Simulation summary

ordered Al$_{1.75}$In$_{0.25}$O$_{3}$ (Pm, monoclinic) / r2SCAN+rVV10 / hole effective mass (harmonic mean over directions) 3.288 m₀
Pb3Hg2S5 (C2/m) / mBJ / hole effective mass (harmonic mean over directions) 0.579 m₀
magnesium scandium selenide (P-42m, tetragonal) / HSE (remark: doubtful) / hole effective mass (harmonic mean over directions) 2.049 m₀
Cu$_{3}$KO$_{2}$ (P-3m1, trigonal) / TASK (remark: doubtful) / hole effective mass (harmonic mean over directions) 0.973 m₀
Ba$_{2}$OTe (P4/nmm, tetragonal), -2% biaxial strain in the (001) plane / GAM / hole effective mass (harmonic mean over directions) 0.503 m₀ / median optical transition energy 4.972 eV / E$_{strained}$ − E$_{unstrained}$ 8.478 meV/atom / average of the two in-plane principal stresses (tension taken as positive) -1.934 GPa
SrPbWMoO8 (I-4) / mBJ / hole effective mass (harmonic mean over directions) 2.056 m₀
Hf$_{2}$N$_{2}$Se (P6$_{3}$/mmc, hexagonal) / TASK / hole effective mass (harmonic mean over directions) 0.428 m₀
HgZn5STe3Se2 (Pm) / GGA-PBEsol / hole effective mass (harmonic mean over directions) 0.154 m₀
NbInTlKTe$_{4}$ (I222, orthorhombic) / r²SCAN (remark: doubtful) / hole effective mass (harmonic mean over directions) 0.486 m₀
Rb5NaH6 (P-62m) / optB88-vdW / hole effective mass (harmonic mean over directions) 1.740 m₀ / enthalpy of mixing ΔH$_{mix}$ from the P63/mmc end members NaH and RbH 22.38 meV/atom
CsPbCO$_{3}$H (P-6m2, hexagonal), at 4.5 GPa / GLLB-SC / hole effective mass (harmonic mean over directions) 0.239 m₀
SnCdK$_{2}$I$_{6}$ (R3, rhombohedral), +2% biaxial strain in the (0001) plane / GLLB-SC / hole effective mass (harmonic mean over directions) 0.830 m₀
RuMgO$_{4}$ (I4$_{1}$/amd, tetragonal) / r²SCAN / hole effective mass (harmonic mean over directions) 2.061 m₀ / largest local magnetic moment (spin contribution) 1.015 μB / median optical transition energy 4.309 eV
Ba$_{3}$GeTe$_{4}$ (P4/mmm, tetragonal) / TASK (remark: doubtful) / hole effective mass (harmonic mean over directions) 0.286 m₀
AlSc$_{3}$In$_{2}$N$_{6}$ (Pm, monoclinic) / LAK / hole effective mass (harmonic mean over directions) 0.464 m₀
MgZnHg4S5Se (Cm) / MVS / hole effective mass (harmonic mean over directions) 0.387 m₀